SmAsO4 in I41/amd, #141 by r2SCAN → vibrational free energy at 50 K 71 meV atom⁻¹, vibrational free energy at 100 K 70 meV atom⁻¹, vibrational free energy at 200 K 60 meV atom⁻¹, vibrational free energy at 298 K 43 meV atom⁻¹, vibrational free energy at 600 K -45 meV atom⁻¹, vibrational free energy at 1000 K -215 meV atom⁻¹
MgFeCr4O8 in Cm, #8 by r2SCAN+U → vibrational free energy at 50 K 76 meV atom⁻¹, vibrational free energy at 100 K 75 meV atom⁻¹, vibrational free energy at 200 K 70 meV atom⁻¹, vibrational free energy at 298 K 58 meV atom⁻¹, vibrational free energy at 600 K -13 meV atom⁻¹, vibrational free energy at 1000 K -161 meV atom⁻¹